r2SCAN+rVV10 predicts that CTeO5 in P21/c has a cell volume V (28 atoms) of 415.2 Å³ and a volume per atom of 14.83 Å³.